With r2SCAN meta-GGA, we obtain for CsScSn2F8 (P-1) a magnitude of the Sc quadrupole coupling constant of 8.79 MHz, a highest NQR transition frequency for Sc of 1.73 MHz, an EFG Vzz (Sn) of -25.2 ×10²¹ V/m² and an EFG asymmetry parameter η at the Sn site of 0.23. With r2SCAN meta-GGA, we obtain for the (100) surface of Tb2SiO4Se (Pbcm, orthorhombic) a γ_surf of 0.71 J m-2. With r2SCAN meta-GGA, we obtain for Al4NiYGe2 (R-3m, rhombohedral) a phonon energy ħω below which 50% of the resistivity ρ(77 K) arises of 20 meV. Calculations on Gd2SnI2 (P-3m1) (at 600 K) with r2SCAN+rVV10 yield a median velocity of phonons carrying heat along the worst-conducting direction of 0.76 km/s and a median τ of heat-carrying phonons along the direction of lowest κ of 34 ps.